Calculated properties

r2SCAN meta-GGA gives Li10PbSi2O10 [C2/m] a V/N of 9.8 Å³ per atom.
r2SCAN meta-GGA predicts that Nb4Ir3Pt [P2/m] (remark: metallic, and in good metals electrons carry most of the heat) has a bulk-to-shear modulus ratio of 2.40, a longitudinal elastic wave velocity (vl) of 5.27 km/s, a vt of 2.73 km/s, a mean sound speed of 3.05 km/s, a characteristic Debye temperature Θ of 361 K and a minimal lattice thermal conductivity (k_min) of 0.94 W/m·K.
MACE-MPA-0 (machine-learned potential) predicts that PrMgPO [R-3m] (remark: without LO-TO splitting) has a highest optical phonon frequency at Γ of 411 cm^-1.
r2SCAN+rVV10 predicts that C8H24Cl2CuN4O8 [P-1] has an elastic constant C44 of 8.8 GPa, an elastic constant C55 of 6.7 GPa, an elastic constant C66 of 7.5 GPa, an elastic constant C14 of 0.0 GPa, an elastic constant C15 of 3.3 GPa and an elastic constant C16 of 2.4 GPa.
r2SCAN meta-GGA gives Ti2TaB [Cmcm] an absorption cross section per unit volume of a small sphere in water from 400 to 700 nm of 13 μm²/μm³ and an absorption cross section per unit volume of a small sphere in water from 700 to 1350 nm of 4.2 μm²/μm³.
DFT (PBEsol) gives a (211)-oriented Ti3Zn2N surface [P4132] an electron work function of 3.60 eV.
r2SCAN meta-GGA predicts that Ag2ZrSe3 [P1] has a hole effective mass along a direction 16° from [101] of 0.69 m_e, an effective hole mass at 17 degrees from the direction perpendicular to the a–c plane of 0.99 m_e and a hole effective mass along a direction 23° from [10−1] of 2.0 m_e.
r2SCAN+D4 gives KLi2SbS4 [I-42m] a one-third of the trace of the high-frequency dielectric tensor of 4.118, a long-wavelength refractive index n∞ averaged over polarisation directions of 2.029 and an optical anisotropy Δn (ne − no) of -0.003.
r2SCAN meta-GGA predicts that weberite-type Na2Te2O7 has a mean vibrational wavenumber of the Na sublattice of 167 cm^-1, a mean vibrational wavenumber of the Te sublattice of 254 cm^-1 and a mean vibrational wavenumber of the O sublattice of 449 cm^-1.
HSE06 hybrid DFT predicts that ZrVB4 [P6/mmm] (with the lattice vectors of TaVB4) has a calculated band gap of 0.00 eV.
r2SCAN+U+rVV10 gives NaCaCrCl6 [P-31c] a zz component of the Na electric-field-gradient tensor in its principal axis system of -0.013 ×10²¹ V/m², a η of the EFG at Na of 0.00, a Na quadrupolar coupling constant CQ (absolute value) of 0.033 MHz, a highest zero-field quadrupole resonance frequency of the Na nuclei of 0.016 MHz, a zz component of the Ca electric-field-gradient tensor in its principal axis system of 1.41 ×10²¹ V/m² and a η of the EFG at Ca of 0.00.
MACE-MPA-0 (machine-learned potential) predicts that Na2MgSiTe4 [I-42m] has a lowest q = 0 optical phonon frequency ν_opt (minus sign if imaginary) of 51.67 cm^-1.
r2SCAN+rVV10 gives BaTiSe3 [Cmc21] an interband transition threshold of 0.39 eV, a solar absorptance of an opaque sample of 67 %, a luminous transmittance T_lum for a 10 nm thin film of 46 %, a spectral width of the indefinite-permittivity range of 0.00 eV and an average imaginary part of the interband relative permittivity (800–2500 nm) of 6.8.
r2SCAN+rVV10 with HSE06 band edges predicts that Pnnm CaBr2(010) on Pm-3m SrTiO3(110) has a valence-band offset (CaBr2 minus SrTiO3) of 0.551 eV and a conduction-band offset (CaBr2 minus SrTiO3) of 3.10 eV.
HSE06 with spin-orbit coupling where it matters, at 300 K predicts that AlSi2P [R3m] has a valence-band DOS effective mass md* from HSE06 of 0.79 m_e.
r2SCAN meta-GGA predicts that Sc2Zn6Ge3 [P-62m] has an unscreened Drude ħω_p of 2.24 eV, a minimum principal-axis bare plasma energy ħω_p,min of 2.09 eV, a lowest plasmon excitation energy of 14.87 eV, a solar absorptance of an opaque sample of 42 %, a luminous transmittance T_lum for a 10 nm thin film of 11 % and a spectral width of the indefinite-permittivity range of 0.00 eV.